{"compound": "tetragonal YAu₂Si₂", "space_group": "#139", "method": "r²SCAN", "magnetization M [Bohr magnetons per atom]": 0.0}
{"compound": "orthorhombic Na₃AlP₂", "space_group": "#72", "method": "vdW-DF3-opt2", "magnetization M [Bohr magnetons per atom]": 0.0}
{"compound": "tetragonal Ba₂CaHgO₄", "space_group": "#123", "method": "r²SCAN", "magnetization M [Bohr magnetons per atom]": 0.0}
{"compound": "orthorhombic SrZn₄Al", "space_group": "#65", "method": "r²SCAN", "magnetization M [Bohr magnetons per atom]": 0.0}